DFT results

Within r2SCAN+rVV10, amorphous SiO₂-doped Al₂O₃ (13.1 mol% SiO₂) (remark: a learned potential made the glass) is found to have a mass density of 3.18 g/cm3. Within HSE06 + SOC, positive charge carriers (holes) in AsPO₅ in C2/c is found to have a max. power factor/τ (T = 300 K) of 15 ×10¹⁰ W/(m K² s), a max. power factor/τ (T = 600 K) of 26 ×10¹⁰ W/(m K² s) and a max. power factor/τ (T = 900 K) of 29 ×10¹⁰ W/(m K² s). Within r2SCAN+U, MnCrSnO6 in P42nm (at 600 K) is found to have a lattice contribution to the thermal conductivity parallel to a of 7.6 W m-1 K-1, a b-axis lattice thermal conductivity of 7.6 W m-1 K-1 and a κ_lat (c axis) of 8.7 W m-1 K-1. CuPdSe2 in P-1 was studied in r2SCAN, where its enthalpy of formation equals -0.18 eV atom⁻¹. CsLiTiF₆ in Pbcn was studied in r2SCAN, where its ΔE_hull equals 0.0 meV atom⁻¹, its cohesive energy per atom equals 4.89 eV atom⁻¹ and its ρ equals 3.57 g/cm3. Within HSE06, a sulfur substitutional on fluorine in LiAsF₆ (lithium hexafluoroarsenate) in R3̄ (remark: further charges may be stable) is found to have a (0/-1) thermodynamic transition level above the valence band edge of 6.03 eV and a (0/-1) thermodynamic transition level below the conduction band edge of 2.34 eV. Within r2SCAN+U, MnPdTeO₆ in P312 is found to have a ρ of 6.27 g/cm3 and a formation energy with respect to competing phases of 19 meV atom⁻¹. Within r2SCAN, ScAg₃Au in Cm is found to have a Sc–Au nearest-neighbor distance of 2.85 Å and a shortest Ag–Ag distance of 2.89 Å. TiCd2Sn in P4/mmm was studied in r2SCAN, where its density of states N(E) averaged over approximately EF ± 0.2 eV equals 0.426 states/eV per atom, its Fermi-surface average of vF equals 4.978 10⁵ m/s, its free-carrier plasma energy averaged over all directions equals 4.285 eV, its ωp (basal plane) equals 4.437 eV, its Drude ħω_p (c-axis component) equals 3.962 eV and its direction-averaged ρλ equals 17.74 10⁻¹⁶ Ω m². Within r2SCAN with HSE06 band edges, a nitrogen substitutional on oxygen in Lu₂Ti₄O₁₁ in C2/c (site 4e at 0 0.68 0.25) (remark: further charges may be stable) is found to have a ZPL energy for electron capture by the 0 charge state of 3.11 eV, a Franck–Condon shift for electron capture at charge 0 of 1.19 eV, an average phonon energy for electron capture in charge state 0 of 59 meV, a lower bound on the Huang–Rhys factor S for electron capture in charge state 0 of 20.1, a classical electron capture barrier for charge state 0 of 0.78 eV and a free-to-bound emission peak (radiative electron capture, initial q = 0) of 1.92 eV. SrPd₂Al₅ in P4mm was studied in r2SCAN, where its enthalpy of formation equals -0.58 eV atom⁻¹. Within r2SCAN, Au₃SnAs₇ in P2₁/m is found to have an enthalpy of formation of -0.05 eV atom⁻¹. (VO)2P2O7 in Pbcn was studied in r2SCAN+U, where its bulk modulus B equals 73 GPa. Ca2MgAu7 in P-4m2 was studied in r2SCAN, where its unscreened free-electron (Drude) plasma energy equals 4.85 eV, its lowest of the three principal unscreened plasma energies equals 4.66 eV, its ħω of the lowest plasmon equals 8.49 eV, its LSPR quality factor −ε′/ε″ (λ = 633 nm) equals 0.64, its αs (opaque sample) equals 35 % and its visible transmittance T_vis at a film thickness of 10 nm equals 42 %. Within r2SCAN, a random solid solution of YSi₀.₂₃₃Ga₀.₇₆₇ in Cmcm is found to have an enthalpy of formation of -0.81 eV atom⁻¹. BiMnOsO6 in P42nm was studied in r2SCAN+U, where its V/N equals 12.6 Å³ per atom. Within r2SCAN, CaLa₃Ir₂ in Ibam is found to have an enthalpy of formation of -0.63 eV atom⁻¹. Co₂AuS₄ in Fd3̄m was studied in r2SCAN, where its Re εr at 633 nm wavelength equals 8.5 and its imaginary part of the dielectric constant at a wavelength of 633 nm equals 18. N-type conduction in K₂NaBP₂ in C2/m was studied in r2SCAN + SOC, where its max. power factor/τ (T = 300 K) equals 10 ×10¹⁰ W/(m K² s), its max. power factor/τ (T = 600 K) equals 19 ×10¹⁰ W/(m K² s) and its max. power factor/τ (T = 900 K) equals 24 ×10¹⁰ W/(m K² s). As₃P in P3̄m1 was studied in rVV10, where its density of states N(E) averaged over approximately EF ± 0.4 eV equals 0.160 states/eV per atom, its highest Gamma-point phonon wavenumber of the calculated cell equals 349.0 1/cm and its ΔH_mix from the P3̄m1 end members P and As equals 16.88 meV atom⁻¹. Within r2SCAN, Sr2Sc2O5 in C2/m is found to have an electron eff. mass (23° off the (100) normal) of 0.73 m_e, an electron effective mass in a direction tilted 23 degrees from the c axis of 0.99 m_e and a me* along b of 1.2 m_e. Mg₂C (dimagnesium carbide) in Fm3̄m (-1.5% biaxial strain in the (001) plane) was studied in SevenNet-0+D3(BJ) (machine-learned potential), where its min. optical phonon freq. at Γ (imag. as negative) equals 350.3 1/cm. A neodymium substitutional on magnesium in ordered MgTe₀.₅Se₀.₅ in I4̄2d was studied in r2SCAN+rVV10 with HSE06 band edges (remark: further charges may be stable), where its zero-phonon line for hole capture in charge state 0 equals 2.47 eV, its relaxation energy for hole capture in charge state 0 equals 0.36 eV, its mean phonon energy ħω for hole capture at q = 0 equals 21 meV, its classical hole capture barrier (q = 0) equals 3.13 eV, its emission peak energy for radiative hole capture in charge state 0 equals 2.12 eV and its photoluminescence linewidth at 300 K for recombination of a valence-band hole with the defect in charge state 0 equals 0.33 eV. Within r2SCAN, BaAgScS₃ in P2₁/m is found to have an elastic stiffness C44 of 34.2 GPa, an elastic stiffness C55 of 25.3 GPa, an elastic stiffness C66 of 40.5 GPa, an elastic stiffness C15 of -12.8 GPa, an elastic stiffness C25 of 1.7 GPa and an elastic stiffness C35 of 4.4 GPa. Within r2SCAN, Ag₆ZnAl₂ in C2/c is found to have an Al quadrupolar coupling constant CQ (absolute value) of 1.58 MHz and a highest Al NQR frequency of 0.468 MHz. CaMnPdAs₂ in I4̄m2 was studied in r2SCAN, where its unscreened free-electron (Drude) plasma energy equals 3.61 eV, its lowest of the three principal unscreened plasma energies equals 3.45 eV, its ħω of the lowest plasmon equals 14.94 eV, its αs (opaque sample) equals 53 %, its visible transmittance T_vis at a film thickness of 10 nm equals 40 % and its hyperbolic window width equals 0.00 eV. Within r2SCAN, Hf2RuIn in P4/mmm is found to have a reflectance at a wavelength of 450 nm of 54 %, a reflectance at a wavelength of 550 nm of 53 %, a reflectance at a wavelength of 633 nm of 56 % and a reflectance at a wavelength of 650 nm of 57 %. Within r2SCAN+rVV10, Ag₂HfSiO₅ in Pna2₁ is found to have a calculated bandgap energy of 1.66 eV. Within r2SCAN+rVV10, C18H4F10N2O in P1 is found to have an electron density-of-states effective mass of 5.1 m_e, an effective DOS Nc (T = 300 K) of 2.9e+20 per cm³, an energy distance from the lowest conduction band to the next of 1.20 eV, a hole mass of 18 m_e, a valence band DOS mass of 15 m_e and an effective density of states in the valence band at 300 K of 1.4e+21 per cm³. Within r2SCAN, La₂MgN₂ in I4/mmm is found to have a modulus of rigidity of 56.1 GPa, a Young's modulus (Y) of 140 GPa, a Poisson's coefficient ν of 0.25, a ρ of 5.62 g/cm3, a bulk modulus −V(∂P/∂V) of 90.8 GPa and a universal anisotropy index A^U of 0.24. Within LDA, half-Heusler TaFeSb (+0.8% biaxial strain in the (111) plane) is found to have an elastic strain energy of 2.043 meV atom⁻¹ and an average in-plane stress (tensile positive) of 2.580 GPa. LuNi₅ in P6/mmm was studied in r2SCAN, where its resistivity–mean free path product along the worst axis equals 11.3 ×10⁻¹⁶ Ω m² and its spin polarization of the current equals 9 %.